Simulation summary

In3AuPd5 (P63/mcm)
functional: DFT-r2SCAN
unit-cell volume (18 atoms): 306.4 Å³

In4PAs2Sb (I-42m)
functional: DFT-r2SCAN
unit-cell volume: 468.8 Å³
number of formula units Z: 2
volume per atom: 29.30 Å³

ordered Sn0.6Si0.3Ge0.1 (Imm2)
functional: DFT-r2SCAN
unit-cell volume: 578.7 Å³
number of atoms in the cell: 20
volume per atom: 28.93 Å³

ZrIr5Al2 (P4/mmm)
functional: DFT-r2SCAN
unit-cell volume: 116.0 Å³
number of atoms in the cell: 8

potassium trichlorostannate (KSnCl3) (P-31m)
functional: r2SCAN+rVV10
unit-cell volume (10 atoms): 342.7 Å³
volume per atom: 34.27 Å³

Al5Ag (Pmmm)
functional: EAM (force field)
unit-cell volume (Z = 1): 99.96 Å³
volume per atom: 16.66 Å³

diopside-type MgCaGe2O6
functional: DFT-r2SCAN
unit-cell volume: 474.8 Å³
number of atoms in the cell: 40

Ti4HfBN4 (I4/m)
functional: DFT-r2SCAN
unit-cell volume (Z = 2): 206.2 Å³

TaBiSn2O6 (Pmm2)
functional: DFT-PBE
unit-cell volume: 172.6 Å³
number of atoms in the cell: 10

Cd3F2Br3Cl (Fmm2)
functional: SevenNet-0 (machine-learned potential)
unit-cell volume (36 atoms): 1102 Å³

ilmenite-type ZnGeO3 (R-3)
functional: rigid-ion Morse (force field)
unit-cell volume (hexagonal axes): 291.8 Å³
number of atoms in the cell: 30
volume per atom: 9.726 Å³

ZnCd2CaO4 (Imma)
functional: r2SCAN+rVV10
unit-cell volume: 391.2 Å³
number of formula units Z: 4
volume per atom: 12.23 Å³

MoCs2O2F4 (Cm)
functional: DFT-r2SCAN
unit-cell volume: 341.3 Å³
number of formula units Z: 2

VPbOF5 (Ima2)
functional: DFT-PBE
unit-cell volume: 870.4 Å³
number of atoms in the cell: 32

GaAlIn3N2Sb3 (Cm)
functional: DFT-PBE
unit-cell volume: 477.7 Å³
number of formula units Z: 2
volume per atom: 23.88 Å³

Hf2Cd (I4/mmm)
functional: DFT-PBEsol
unit-cell volume (Z = 2): 125.4 Å³

Ga2CuLiSe4 (I-42m)
functional: DFT-r2SCAN
unit-cell volume: 358.8 Å³
number of atoms in the cell: 16

Eu6O4Cl3Br (Pmn21)
functional: PBE+U
unit-cell volume (28 atoms): 732.5 Å³

Nb3TeBr4Cl3 (P3m1)
functional: r2SCAN+rVV10
unit-cell volume: 288.2 Å³
number of atoms in the cell: 11

Dy2OS2 (P21/c)
functional: DFT-r2SCAN
unit-cell volume (20 atoms): 383.6 Å³

VHfSSe3 (P3m1)
functional: PBE+D3(BJ)
unit-cell volume (Z = 1): 125.9 Å³

SnNiCa (P4/nmm)
functional: DFT-PBEsol
unit-cell volume: 131.0 Å³
number of formula units Z: 2

MoBa2O5 (I4mm)
functional: DFT-r2SCAN
unit-cell volume: 293.3 Å³
number of atoms in the cell: 16

boron suboxide (B6O) (R-3m)
functional: DFT (LDA)
unit-cell volume (hexagonal axes): 297.9 Å³
number of formula units Z: 6